Calculated properties

r²SCAN gives Ba<sub>2</sub>NiPt<sub>3</sub>Sn<sub>4</sub> (P-4m2, tetragonal) a Ba 5d contribution to N(E<sub>F</sub>) in states per eV per Ba atom of 0.51, a Ni 3d contribution to N(E<sub>F</sub>) in states per eV per Ni atom of 0.74, a Pt 5d contribution to N(E<sub>F</sub>) in states per eV per Pt atom of 0.26, a Sn 5s contribution to N(E<sub>F</sub>) in states per eV per Sn atom of 0.043 and a Sn 5p contribution to N(E<sub>F</sub>) in states per eV per Sn atom of 0.53.

r²SCAN gives La2ScHfAs4 (P2/m) a La 5d contribution to N(E<sub>F</sub>) in states per eV per La atom of 0.32, a La 4f contribution to N(E<sub>F</sub>) in states per eV per La atom of 0.066, a Sc 3d contribution to N(E<sub>F</sub>) in states per eV per Sc atom of 0.28, a Hf 5d contribution to N(E<sub>F</sub>) in states per eV per Hf atom of 0.47, an As 4s contribution to N(E<sub>F</sub>) in states per eV per As atom of 0.002 and an As 4p contribution to N(E<sub>F</sub>) in states per eV per As atom of 0.072.

r²SCAN predicts that Mg<sub>4</sub>Bi (I4/m, tetragonal) has a Bi 6s contribution to N(E<sub>F</sub>) in states per eV per Bi atom of 0.018 and a Bi 6p contribution to N(E<sub>F</sub>) in states per eV per Bi atom of 0.25.

r²SCAN predicts that Ga2 In1 Zr1 (P4/mmm) has a Zr 4d contribution to N(E<sub>F</sub>) in states per eV per Zr atom of 0.58, an In 5s contribution to N(E<sub>F</sub>) in states per eV per In atom of 0.048, an In 5p contribution to N(E<sub>F</sub>) in states per eV per In atom of 0.21, a Ga 4s contribution to N(E<sub>F</sub>) in states per eV per Ga atom of 0.13 and a Ga 4p contribution to N(E<sub>F</sub>) in states per eV per Ga atom of 0.22.

r²SCAN gives SrRh<sub>4</sub>P<sub>2</sub> (P4<sub>2</sub>/mnm, tetragonal) a Sr 4d contribution to N(E<sub>F</sub>) in states per eV per Sr atom of 0.21, a Rh 4d contribution to N(E<sub>F</sub>) in states per eV per Rh atom of 0.60 and a P 3p contribution to N(E<sub>F</sub>) in states per eV per P atom of 0.24.

r²SCAN gives YGa<sub>4</sub> (Imma, orthorhombic) an Y 4d contribution to N(E<sub>F</sub>) in states per eV per Y atom of 0.39, a Ga 4s contribution to N(E<sub>F</sub>) in states per eV per Ga atom of 0.084 and a Ga 4p contribution to N(E<sub>F</sub>) in states per eV per Ga atom of 0.23.

r²SCAN gives CoNiRhIr (R3m, rhombohedral) a Co 3d contribution to N(E<sub>F</sub>) in states per eV per Co atom of 0.67, a Ni 3d contribution to N(E<sub>F</sub>) in states per eV per Ni atom of 0.82, a Rh 4d contribution to N(E<sub>F</sub>) in states per eV per Rh atom of 0.95 and an Ir 5d contribution to N(E<sub>F</sub>) in states per eV per Ir atom of 0.68.

r²SCAN gives LaAg (Cmcm, orthorhombic) a La 5d contribution to N(E<sub>F</sub>) in states per eV per La atom of 1.29, a La 4f contribution to N(E<sub>F</sub>) in states per eV per La atom of 0.14 and an Ag 4d contribution to N(E<sub>F</sub>) in states per eV per Ag atom of 0.041.